DFT results

1. CaRu4P3 [P4/mmm]: DFT (r2SCAN) mean Bader charge (Ca) 1.40 e, mean Bader charge (Ru) -0.08 e, mean Bader charge (P) -0.36 e
2. YHSe [P-6m2], T = 300 K: DFT (r2SCAN) frequency below which heat is carried (50%) 113 cm-1, frequency below which heat is carried (90%) 159 cm-1
3. NaLi3Nb4O12 [Im-3m]: DFT (r2SCAN) (remark: doubtful) electron effective mass 0.42 m_e
4. YGe(010) (Cmcm)/PbZrO3(100) (Pbam) interface: r2SCAN+rVV10 shortest distance across 2.37 Å, interface dipole -0.85 eV
5. RaB2C2 [I4/mcm]: r2SCAN shifted to the HSE06 gap refractive index at 589 nm (across c) 1.80, refractive index at 589 nm (along c) 2.62
6. TbOsGa3 [Pm-3m]: DFT (r2SCAN) interband ε2 (3 eV) 16, interband ε2 (5 eV) 11
7. Ag2MgNpS4 [P2/m]: DFT (r2SCAN) energy above hull 43 meV/atom, cohesive energy 4.08 eV/atom, density 6.18 g/cm³, formation energy with spin-orbit coupling -1.124 eV/atom
8. AuCr3O8 [C2/m]: r2SCAN+U energy above hull 60 meV/atom, density 4.35 g/cm³, formation energy with spin-orbit coupling -1.545 eV/atom
9. C14 FeBe2 [P63/mmc]: DFT (r2SCAN) shear modulus 158 GPa, Young's modulus 353 GPa
10. P-3m1 PdTe2(0001) on R3m ZrCl2(0001), fit 2: r2SCAN+rVV10 shortest distance across 3.56 Å, interface dipole 0.735 eV
11. Sc2W2C3 [C2/m]: DFT (r2SCAN) magnetic moment 0.0 μB/atom
12. HfZrSe4 [C2/m]: r2SCAN+rVV10 electron mass within layers 0.35 m_e, electron density of states mass 1.2 m_e, effective density of conduction states at 300 K 3.2e+19 per cm³, distance to the next conduction band 0.23 eV, hole mass 0.36 m_e, hole mass within layers 0.26 m_e
13. CdCl2-type NiCl2: r2SCAN+U+rVV10 field gradient Vzz (Ni) 0.26 ×10²¹ V/m², field gradient's asymmetry (Ni) 0.00, quadrupole coupling size (Ni) 1.00 MHz, highest NQR line (Ni) 0.500 MHz, field gradient Vzz (Cl) -3.11 ×10²¹ V/m², field gradient's asymmetry (Cl) 0.00
14. ScRh2Ga3 [Cmcm]: DFT (r2SCAN) unscreened plasma energy of free electrons 4.39 eV, least unscreened plasma energy over polarisations 3.49 eV, lowest plasmon 14.38 eV, plasmonic quality −ε1/ε2 at 633 nm 0.35, sunlight absorbed by an opaque piece 42 %, daylight through a 10 nm film 33 %
15. VMnRuCo [F-43m], (110) surface, t_film = 8.2 Å: DFT (r2SCAN) (remark: doubtful) surface energy 2.5 J/m2
16. TaNbCSe2 [P3m1]: r2SCAN+rVV10 field gradient Vzz (Ta) -6.74 ×10²¹ V/m², field gradient's asymmetry (Ta) 0.00, quadrupole coupling size (Ta) 516 MHz, highest NQR line (Ta) 111 MHz, field gradient Vzz (Nb) -2.77 ×10²¹ V/m², field gradient's asymmetry (Nb) 0.00
17. Na8Si(SO4)6 [P-3]: r2SCAN+rVV10 formation energy -1.9 eV/atom
18. Mg3Ni2Al [Fd-3m]: DFT (r2SCAN) mean Bader basin volume (Mg) 7.4 Å³, mean Bader basin volume (Ni) 30.4 Å³, mean Bader basin volume (Al) 10.3 Å³
19. NbAuIn2 [P4/mmm]: DFT (r2SCAN) interband ε2 (0.5 eV) 20, interband ε2 (0.75 eV) 14, interband ε2 (1 eV) 13, interband ε2 (1.25 eV) 12, interband ε2 (1.5 eV) 16, interband ε2 (2 eV) 16
20. Ni2SnS3 [P-3m1]: DFT (r2SCAN) mean Bader basin volume (Ni) 11.0 Å³, mean Bader basin volume (Sn) 20.5 Å³, mean Bader basin volume (S) 20.7 Å³
21. Sn(100) on SrO-ended SrTiO3(001) (cubic perovskite structure): r2SCAN+rVV10 (remark: this method failed a lab check: a work of adhesion's change between two substrates) work of separation 0.600 J/m², work of adhesion (at most twice the metal's surface energy) 0.605 J/m², contact angle 89.0 degrees
22. C [Fd-3m], interstitial Fe, in the growth that favours it most: r2SCAN with HSE06 band edges formation energy with Fermi level at valence band top (charge +2) 13.37 eV, formation energy with Fermi level at valence band top (charge +1) 13.62 eV, formation energy with Fermi level at valence band top (charge 0) 15.32 eV, formation energy with Fermi level at valence band top (charge -1) 18.84 eV, formation energy with Fermi level at valence band top (charge -2) 24.36 eV
23. GdFeO3-type YTiO3: r2SCAN+U shifted to the HSE06 gap refractive index at 589 nm (along a) 2.50, refractive index at 589 nm (along b) 2.27, refractive index at 589 nm (along c) 2.51
24. ReCo3 [P63/mmc]: optB88-vdW (remark: doubtful: it includes the strain energy of another functional's geometry) formation energy 0.0 eV/atom
25. 2H-MoSe2 [P63/mmc], positive charge carriers (holes): HSE06+SOC highest power factor over relaxation time (300 K) 6.9 ×10¹⁰ W/(m K² s), highest power factor over relaxation time (600 K) 21 ×10¹⁰ W/(m K² s), highest power factor over relaxation time (900 K) 40 ×10¹⁰ W/(m K² s)
26. RbLu(SO4)2 [P2/c]: DFT (r2SCAN) energy above hull 0.0 meV/atom, cohesive energy 5.06 eV/atom, density 4.45 g/cm³
27. Mg3Ga2S6 [R3]: r2SCAN shifted to the HSE06 gap refractive index at long wavelengths 2.10, electronic permittivity 4.42, refractive index at 589 nm 2.18, birefringence at long wavelengths 0.010, birefringence at 589 nm 0.016, Abbe number 19
28. C14H8Se2 [P21/c], using the C14H8S2 cell parameters: HSE06+D3(BJ) (remark: doubtful) hole mass (harmonic mean over directions) 3.878 m_e
29. Pr3CCl5 [C2/c]: r2SCAN+rVV10 (remark: 4f levels left out) energy above hull 15 meV/atom, density 4.32 g/cm³
30. CeVO4Cl [C2/m]: DFT (r2SCAN) mean Bader basin volume (Ce) 15.6 Å³, mean Bader basin volume (V) 7.6 Å³, mean Bader basin volume (O) 15.7 Å³, mean Bader basin volume (Cl) 29.2 Å³
31. K3Al2Bi3 [Cmcm]: r2SCAN shifted to the HSE06 gap+SOC refractive index at long wavelengths 3.27, electronic permittivity 10.7, refractive index at 589 nm 3.51, birefringence at long wavelengths 0.843, birefringence at 589 nm 0.491, onset of direct absorption at 1 per μm 0.83 eV
32. Ti5NiSb3 [P63/mcm]: DFT (r2SCAN) volume 17 Å³/atom